According to r2SCAN+rVV10, FrNa2P (space group Pmmn) has an energy above hull of 3 meV/atom, a density of 3.90 g/cm³ and a formation energy with spin-orbit coupling of -0.403 eV/atom. At the r2SCAN+rVV10 level, KAgMgBr4 (space group P2_1/m) shows an electron mass (at 9° from the normal to the ab plane) of 0.39 m_e and an electron mass (across that direction) of 0.35 m_e. According to HSE06 with spin–orbit coupling, LaAuO (space group P4/nmm) has a undoped conductivity over relaxation time (300 K) of 0.0087 ×10¹⁸ per Ω m s, a undoped conductivity over relaxation time (600 K) of 0.54 ×10¹⁸ per Ω m s and a undoped conductivity over relaxation time (900 K) of 2.7 ×10¹⁸ per Ω m s. At the r²SCAN level, SrRhPdAs2 (space group I-4m2) shows a reflectance (450 nm) of 36 %, a reflectance (550 nm) of 47 %, a reflectance (633 nm) of 53 % and a reflectance (650 nm) of 55 %. According to r²SCAN, FeCoBe2(100) (space group I4/mmm) has a surface energy of 2.52 J/m2. At the r2SCAN+rVV10 level, amorphous Si–Al–Te–O (3.4 at.% Si, 2.4 at.% Al, 28 at.% Te and 66.3 at.% O) (remark: a learned potential made the glass; this method failed its lab check; its conductivities tend to be low) shows a Allen-Feldman thermal conductivity at 300 K of 0.527 W/(m K) and a thermal diffusivity at 300 K of 0.257 mm²/s. According to r2SCAN+rVV10, BaTeSe4 (space group C2/c) has a cohesive energy of 3.36 eV/atom, a density of 5.18 g/cm³ and a formation energy with spin-orbit coupling of -0.770 eV/atom. At the OFR2 level, ZrNi2Cu (space group P4/mmm) (on the lattice of TiNi2Cu) shows a density of states within about 0.2 eV of the Fermi level of 0.352 states/eV per atom and a mean Fermi velocity of 4.351 10⁵ m/s.